Calculated properties

crystal	symmetry	system	theory	remark	result
RbMnGaF6	P312	-	r²SCAN+SOC	-	spin magnetization μ₀M 0.38 T
orthorhombic Mo3Mn3B8	Pmm2, orthorhombic	-	r2SCAN	-	bulk modulus 266 GPa
orthorhombic C4H4BaO6	P212121, orthorhombic	-	r²SCAN+rVV10	-	Ba 5p orbital occupancy per atom 6.0; occupied Ba 5p band center relative to the valence band maximum -10.13 eV; H 1s orbital occupancy per atom 0.5; occupied H 1s band center relative to the valence band maximum -5.76 eV; C 2p orbital occupancy per atom 2.2; occupied C 2p band center relative to the valence band maximum -5.52 eV
O'-form P2O5	-	C replacing O, defect on 8d at 0.13, 0.0, 0.29, under the growth conditions where it forms most easily	r²SCAN+rVV10 with HSE06 band edges	-	energy of formation for net charge +2 with the electron chemical potential at the VBM 0.36 eV; energy of formation for net charge +1 with the electron chemical potential at the VBM 0.98 eV; energy of formation for net charge 0 with the electron chemical potential at the VBM 3.93 eV; energy of formation for net charge -1 with the electron chemical potential at the VBM 8.39 eV; energy of formation for net charge -2 with the electron chemical potential at the VBM 13.43 eV
hexagonal Y3CuGeSe7	P63, hexagonal	Mg replacing Y, under the most favorable growth conditions for the defect	r²SCAN with HSE06 band edges	further charges may be stable	energy of defect formation with the Fermi level at the gap centre 0.82 eV
tetragonal AgAlTe2(110)/cubic GaSb(110) heterojunction	-	-	r²SCAN+rVV10 with HSE06 band edges	-	valence-band edge of AgAlTe2 above that of GaSb -0.863 eV; conduction-band edge of AgAlTe2 above that of GaSb 0.484 eV
orthorhombic YVB4	Pbam, orthorhombic	(211)-oriented surface, YVB4 termination above YVB4	r2SCAN	-	WF 3.90 eV
monoclinic Rb2SrNpS4	P2/m, monoclinic	-	r²SCAN+rVV10	-	saturation magnetic polarisation Js 0.15 T
tetragonal DyBi2O4Cl	P4/mmm, tetragonal	electron carriers	r²SCAN+SOC	-	largest ratio of power factor to scattering time at room temperature 2.4 ×10¹⁰ W/(m K² s); largest ratio of power factor to scattering time at 600 K 6.6 ×10¹⁰ W/(m K² s); largest ratio of power factor to scattering time at 900 K 12 ×10¹⁰ W/(m K² s)
tetragonal NiPt4S5	P42/mmc, tetragonal	temperature: 300	Boltzmann equation in r²SCAN	-	r²SCAN-calculated mean κph at room temperature 35.7 W/m·K; smallest principal value of the lattice thermal conductivity tensor at room temperature from the Boltzmann transport equation with r²SCAN 13.74 W/m·K; κL anisotropy (max/min) at room temperature from the r²SCAN phonon BTE 3.40; mean relative phonon linewidth at room temperature (BTE, r2SCAN) 0.30 %; fractional contribution of intermode tunnelling to κph at room temperature from the phonon Boltzmann equation in r2SCAN 1.00 %
tetragonal Pb5Ge3O8	I4mm, tetragonal	-	revPBE0	-	calculated smallest valence-to-conduction band gap at the same k-point 2.416 eV; median optical transition energy E_med 6.449 eV
NiGe2	Pnnm	-	PBEsol	-	Debye temperature ΘD from the average sound velocity 379.1 K
cubic Ni(100)/orthorhombic CaTiO3(010)	-	-	r²SCAN+rVV10	this method failed a lab check: work of separation	work of interfacial separation 2.07 J m⁻²
trigonal CaZn2As2(10-11)/orthorhombic Pb2OClF(010) heterojunction	-	-	r²SCAN+rVV10 with HSE06 band edges	-	valence-band edge of CaZn2As2 above that of Pb2OClF 3.30 eV; conduction-band edge of CaZn2As2 above that of Pb2OClF 1.18 eV
melt-quenched amorphous Si0.5Al0.37Mg0.13O1.685	-	-	r²SCAN+rVV10	a learned potential made the glass	minimum thermal conductivity at room temperature (Cahill-Pohl model) 1.2 W/m·K; Cahill minimum lattice thermal conductivity κ_min at high temperature 1.4 W/m·K; longitudinal sound velocity 6.47 km/s; shear wave speed 3.69 km/s
CaPu2F11	Ibam	-	r²SCAN+U	-	saturation magnetic polarisation Js 0.35 T